DFT results

MACE-MPA-0 (machine-learned potential) run on IrPtNi6Si8 (space group Pm) finished: unit-cell volume (Z = 1) = 205.5 Å³
vdW-DF2 run on Pt3Ag (space group C2/m) finished: cell volume = 142.5 Å³, number of formula units Z = 2
DFT (r2SCAN) run on Ba3ScTi2O9 (space group P-3m1) finished: conventional cell volume (15 atoms) = 200.7 Å³
DFT (r2SCAN) run on Li6NI3 (space group P-3m1) finished: unit cell volume (10 atoms) = 198.9 Å³
DFT (PBEsol) run on Pb3SSe2 (space group P-3m1) finished: unit cell volume (Z = 1) = 164.1 Å³
PET-OMAD-S (machine-learned potential) run on SiGe7 (space group P3m1) finished: cell volume = 178.9 Å³, number of formula units Z = 1
DFT (r2SCAN) run on Rh32Be15Si17 (space group Im-3m) finished: cell volume = 1486 Å³, number of formula units Z = 2, volume per atom = 11.61 Å³
r²SCAN+rVV10 run on CdSnO2 (space group P4mm) finished: cell volume V (4 atoms) = 66.50 Å³, volume per atom = 16.63 Å³
DFT (r2SCAN) run on coesite (SiO2) (space group C2/c) finished: volume of the unit cell (48 atoms) = 550.1 Å³
DFT (r2SCAN) run on Sc3Ti3N5 (space group P21/m) finished: unit cell volume = 249.5 Å³, number of atoms in the cell = 22
PBE0-1/3 run on Cu2HgSiSTe3 (space group Cm) finished: unit cell volume = 409.5 Å³, number of atoms in the cell = 16
TPSS run on HfMoGe2 (space group R-3m) finished: conventional cell volume (hexagonal axes, Z = 3) = 217.3 Å³, volume per atom = 18.11 Å³
r²SCAN+rVV10 run on Li4Zr3O8 (space group C2/m) finished: conventional cell volume (30 atoms) = 330.6 Å³, volume per atom = 11.02 Å³
vdW-DF-cx run on Ta2Se (space group P4/nmm) finished: cell volume (6 atoms) = 110.9 Å³
DFT (r2SCAN) run on LuMgAu2Sn2 (space group P-4m2) finished: unit cell volume = 139.9 Å³, number of formula units Z = 1
PBEsol+U run on Heusler DyPd2In finished: unit cell volume (Z = 4) = 304.7 Å³, volume per atom = 19.04 Å³
MACE-MPA-0 (machine-learned potential) run on Nb2SiAs (space group P63/mmc) finished: volume of the unit cell = 138.7 Å³, number of formula units Z = 2
N12 run on RhCo3 (space group P4/mmm) finished: unit cell volume = 45.63 Å³, number of formula units Z = 1
DFT (r2SCAN) run on AgAl8 (space group P-3m1) finished: unit cell volume (Z = 1) = 144.6 Å³
SevenNet-0 (machine-learned potential) run on AsNbO4 (space group Cmmm) finished: conventional cell volume = 148.9 Å³, number of atoms in the cell = 12
DFT (r2SCAN) run on Mg5PdAl (space group P4/mmm) finished: unit cell volume = 142.5 Å³, number of atoms in the cell = 7
HSE06+D3(BJ) run on CBr2OS (space group P21/c) finished: unit cell volume (20 atoms) = 481.1 Å³
r²SCAN+rVV10 run on GaHTe (space group Cm) finished: volume of the unit cell = 308.9 Å³, number of atoms in the cell = 12
DFT (PBEsol) run on InAlS2O (space group C2) finished: unit-cell volume = 323.3 Å³, number of formula units Z = 4